Task: estimate the PBEsol+SOC result for MnRhCoGe (space group No. 216).
Answer: DOS near E_F (about ±0.2 eV) 0.298 states/eV per atom, maximum local spin moment 3.324 μ_B and largest magnitude of the atomic orbital moment μ_L 0.037 μ_B

Q: What does r2SCAN+SOC give for a Sc₃Au₂Ga₄(001) slab (space group No. 12) (14.6 Å thick film)?
A: The DOS near E_F (about ±0.2 eV) is 0.427 states/eV per atom.

Task: estimate the PBEsol result for YAlSi (space group No. 187).
Answer: DOS near E_F (about ±0.2 eV) 0.154 states/eV per atom, mean magnitude of the group velocity on the Fermi surface 4.597 10⁵ m/s, unscreened plasma energy averaged over polarisation directions 2.129 eV, directionally averaged resistivity–mean free path product 61.82 10⁻¹⁶ Ω m² and resistivity–mean free path product in the basal plane 62.83 10⁻¹⁶ Ω m²

Task: estimate the HISS result for a LaYBi(100) slab (space group No. 129) (9.2 Å thick film).
Answer: DOS near E_F (about ±0.2 eV) 0.858 states/eV per atom

Task: estimate the BLYP result for Nb₄InGaC₂ (space group No. 187) (-2.4% (0001) biaxial strain).
Answer: DOS near E_F (about ±0.2 eV) 0.451 states/eV per atom

Task: estimate the r2SCAN+SOC result for a TiNb₂Ga₂(100) slab (space group No. 127) (13.6 Å thick film).
Answer: DOS near E_F (about ±0.2 eV) 0.890 states/eV per atom

Task: estimate the PBEsol result for CaLa₂Zn (space group No. 123) (+0.8% (100) biaxial strain).
Answer: DOS near E_F (about ±0.2 eV) 1.153 states/eV per atom, mean magnitude of the group velocity on the Fermi surface 2.444 10⁵ m/s, energy relative to the unstrained structure 0.554 meV atom⁻¹ and average in-plane stress (tensile positive) 0.306 GPa

Task: estimate the SCAN+rVV10 result for IrRh₂ (space group No. 71).
Answer: DOS near E_F (about ±0.2 eV) 0.979 states/eV per atom and mean magnitude of the group velocity on the Fermi surface 5.314 10⁵ m/s